Formula & Symmetry & Theory & Result \\
\hline
Bi$_2$Ge$_4$Se$_7$ & Cm & r2SCAN+D4 & unit-cell volume (52 atoms) 1323 Å³; volume per atom 25.44 Å³ \\
Ir$_2$Sc$_3$YMg$_4$ & Amm2 & vdW-DF-cx & unit-cell volume 424.3 Å³; number of formula units Z 2; volume per atom 21.21 Å³ \\
Gd$_4$Rb$_3$CsTe$_8$ & R$\bar{3}$m & DFT-HSE06 & unit-cell volume (hexagonal axes) 1867 Å³; number of atoms in the cell 48 \\
Sn$_2$STe & R$\bar{3}$m & DFT (LDA) & unit-cell volume (hexagonal axes) 318.7 Å³; number of formula units Z 3 \\
Zn$_2$Lu$_3$Y$_3$N$_2$ & R$\bar{3}$m & PET-OMat-S (machine-learned potential) & unit-cell volume (hexagonal axes) 1251 Å³; number of atoms in the cell 60; volume per atom 20.85 Å³ \\
MnHfSb2 & P-3m1 & DFT-HSE06 & unit-cell volume 96.33 Å³; number of atoms in the cell 4; volume per atom 24.08 Å³ \\
Mg3Te2Se & Cc & r2SCAN+rVV10 & unit-cell volume (Z = 4) 737.5 Å³ \\
SnZnLi$_2$S$_4$ & P$\bar{4}$2c & MACE-MPA-0 (machine-learned potential) & unit-cell volume 347.9 Å³; number of atoms in the cell 16 \\
MoReS3Te & P3m1 & r2SCAN+D3(BJ)-ATM & unit-cell volume 116.4 Å³; number of atoms in the cell 6; volume per atom 19.40 Å³ \\
InAu$_2$Sc & P2/m & DFT-r2SCAN & unit-cell volume (Z = 1) 79.28 Å³ \\
CaLaGeSn & Amm2 & DFT-HSE06 & unit-cell volume 228.7 Å³; number of formula units Z 2; volume per atom 28.58 Å³ \\
SnGe$_3$S$_2$Se$_2$ & R3m & PET-OMat-S (machine-learned potential) & unit-cell volume (hexagonal axes) 567.8 Å³; number of atoms in the cell 24 \\
Sn$_3$AuCa$_3$ & C2/m & DFT-r2SCAN & unit-cell volume 772.5 Å³; number of atoms in the cell 28 \\
MoWNb$_2$ & F$\bar{4}$3m & DFT (LDA) & unit-cell volume (16 atoms) 256.4 Å³ \\
Rb2GeS3 & C2/m & DFT-r2SCAN & unit-cell volume (Z = 4) 745.2 Å³ \\
Ga$_2$Ca$_2$Se$_5$ & P$\bar{3}$m1 & r2SCAN+D3(BJ) & unit-cell volume (Z = 1) 232.1 Å³ \\